Computed values

Compound  Symmetry  Case  Functional  Remark  Result  measured
ScCu3Al2  P63/mmc  -  r2SCAN  -  K0 118 GPa  -
YbCu2Ge2  I4/mmm  -  r2SCAN  -  average volume per atom 16.7 Å3/atom  -
VMn3Se6  R-3  -0.8% biaxial strain in the (0001) plane  r2SCAN  -  average volume per atom 20.7 Å3/atom  -
Nb2CoZn3  P63/mmc  -  r2SCAN  -  nearest-neighbour spacing d(Zn–Zn) 2.43 Å; minimum cobalt–zinc bond distance d_min 2.50 Å; minimum niobium–cobalt bond distance d_min 2.89 Å  -
baddeleyite (ZrO2)  -  Ca–Al complex (Ca(Zr)–Al(Zr))  PBE0  the host may rearrange around Al_Zr–Ca_Zr(-1); the host may rearrange around Ca_Zr(0)  binding energy Eb (energy cost of separating the pair) for Al(Zr)⁻ + Ca(Zr)⁰ -> (Al(Zr)-Ca(Zr))⁻ 1.31 eV  -
CuAu-I ordered In0.5Ga0.5As  P-4m2  vacancy–S complex (V(In)–S(As)), an ordered alloy  r2SCAN  v_In can rearrange into a lower defect  binding energy Eb (energy cost of separating the pair) for S(As)⁺ + V(In)⁻ -> (S(As)-V(In))⁰ 0.66 eV; binding energy Eb (energy cost of separating the pair) for S(As)⁺ + V(In)²⁻ -> (S(As)-V(In))⁻ 0.98 eV  -
Zr2WSiGe  Pmc21  2 + 2 superlattice  r2SCAN  -  E_f -0.72 eV/atom  -
Sr3Au2Al7  R-3m  -  r2SCAN  -  width of the photon-energy range with hyperbolic dispersion 0.00 eV; interband ε2 averaged over 800–2500 nm 40  -
CaNi2O3(O2)  Pmmn  -  r²SCAN+U shifted to the HSE06 gap  -  calculated absorption onset relative to the band gap 0.06 eV; direct absorption onset at α = 10 μm⁻¹ 1.99 eV; photovoltaic efficiency limit of a 0.5 μm film from direct optical transitions 24.3 %  -
SrSn2Te3  P-3m1  -  r2SCAN  -  softest optical mode frequency at q = 0 (negative if unstable) 25.53 cm⁻¹; lattice thermal conductivity (κxx + κyy + κzz)/3 at 300 K 0.835 W/m-K; κ_lat ⊥ c at 300 K 0.860 W/m-K; c-axis component of the lattice thermal conductivity tensor at 300 K 0.784 W/m-K; average lattice thermal conductivity of the isotopically pure crystal at 300 K 0.837 W/m-K  -
TaV2O6  P1  -  HSE06  -  high-frequency dielectric constant 5.08; refractive index n 2.25; birefringence magnitude 0.165; below-gap reflectance 0.149; electronic contribution to the polarizability 14.1 Å³ per formula unit  -
C12H38B4N2O6  P-1  -  r²SCAN+rVV10  -  stiffness matrix element C45 -0.6 GPa; stiffness matrix element C46 -0.1 GPa; stiffness matrix element C56 0.8 GPa  -
Si  -  diffusion of Si-site N via Si vacancies, charge state -1, unpaired electrons: 2  HSE06  -  3D migration energy barrier Em 3.07 eV; highest solute-jump saddle-point energy Esp 3.07 eV  -
RhPt3Al  Cmcm  -  r2SCAN  -  perceptual lightness L* 85; CIELAB a* -1; CIELAB b* (+ yellow, − blue) 3; CIELAB chroma C* 3  -
α-B  -  B self-interstitial (B(i))  r²SCAN with HSE06 band edges  further charges may be stable  number of unpaired electrons (q = +1) 0.00  -
YScCu4  Immm  -  r2SCAN  -  imaginary part of the interband dielectric function at 0.5 eV 91; imaginary part of the interband dielectric function at 0.75 eV 64; imaginary part of the interband dielectric function at 1 eV 39; imaginary part of the interband dielectric function at 1.25 eV 28; imaginary part of the interband dielectric function at 1.5 eV 18; imaginary part of the interband dielectric function at 2 eV 7.1  -
YAsO4  P21/c  -  r2SCAN  -  O 2p electron count per atom (filled states) 4.9; oxygen 2p band centre (filled states only, valence band top at zero) -2.12 eV  -
SrMnPdAs2  I-4m2  -  r2SCAN  -  logarithmic derivative of the magnetic moment with respect to volume 0.37; bulk modulus under hydrostatic loading 57.8 GPa  -
Zr2Ir3Ni3  Pmmm  -  PBEsol  -  E_f -0.58 eV/atom  -
Na2TlReCl8  P2/m  -  r²SCAN+rVV10  -  abs(m_spin) on Re (SOC) 1.64 μ_B  -
fluorite-type CoSi2  Fm-3m  -  HSE03  -  N(E) within ~0.4 eV of EF 0.285 states/eV per atom  -
NbCo3  I4/mmm  -  PBEsol+DMFT  -  largest long-lived d-shell local moment in the paramagnetic state 0.434 μ_B; maximum equal-time d-shell moment 1.727 μ_B; effective mass enhancement 1.648  -
ScPS2Se2  P1  -  PBEsol  -  K0 28 GPa  -
Sr3TeS2  Immm  -  r²SCAN+rVV10 shifted to the HSE06 gap  -  direct absorption onset at α = 1 μm⁻¹ 3.06 eV; calculated absorption onset relative to the band gap 0.42 eV; direct absorption onset at α = 10 μm⁻¹ 3.67 eV; coefficient of direct absorption for 589 nm light 0.00 per μm; photovoltaic efficiency limit of a 0.5 μm film from direct optical transitions 3.2 %  -
InGeP  P3m1  -  PBEsol  -  N(E) within ~0.2 eV of EF 0.298 states/eV per atom; average electron speed at the Fermi level 10.20 10⁵ m/s; relative energy E_rel (reference: P63mc structure) -34.93 meV per atom  -
Ba4Zr3O10  I4/mmm  Cl substitutional on O (Cl(O)), site 4e at 0 0 0.21, in the growth that favours it most  r²SCAN with HSE06 band edges  further charges may be stable  formation energy at the VBM for charge state +1 -2.49 eV  -
SrGd2Al2O7  I4/mmm  -  r2SCAN  -  O 2p electron count per atom (filled states) 5.1; oxygen 2p band centre (filled states only, valence band top at zero) -2.10 eV  -
LiBaF4  P-1  -  r2SCAN  -  convex hull distance ΔE_hull 82 meV per atom; cohesive energy Ec 4.28 eV/atom; crystallographic density Dx 4.20 g cm⁻³  -
InGaP2(110)–Ag interface  -  -  r²SCAN with HSE06 band edges  this method failed a lab check: a barrier's change between two contacts on one III–V crystal; this method failed a lab check: a barrier's change between two nitrides or other such compounds on Si or Ge  Schottky barrier to the conduction band 1.10 eV; Schottky barrier to the valence band 0.632 eV  -
Li2Ir2Zn3Ga  Pn-3m  -  r2SCAN  -  average volume per atom 13.4 Å3/atom  -
IrPSe  Pmn21  -  r2SCAN  -  convex hull distance ΔE_hull 48 meV per atom; cohesive energy Ec 5.06 eV/atom; crystallographic density Dx 9.80 g cm⁻³; ΔEf with SOC -0.701 eV/atom  IrPSe (pyrite type, P213): density 10.3 g/cm³ (298 K, ordered, X-ray density)
ScPdGa2  Cmcm  -  r2SCAN  -  Sc 3d PDOS at EF (states/eV/Sc atom) 0.78; Pd 4d PDOS at EF (states/eV/Pd atom) 0.16; Ga 4s PDOS at EF (states/eV/Ga atom) 0.025; Ga 4p PDOS at EF (states/eV/Ga atom) 0.26  -